Computed values

According to DFT (r2SCAN), UPt₂Si₂ [C2/m, monoclinic] has an energy of formation of -0.88 eV/atom.
According to DFT (r2SCAN), YTi₅ [P-62m, hexagonal] has an energy of formation of 0.15 eV/atom.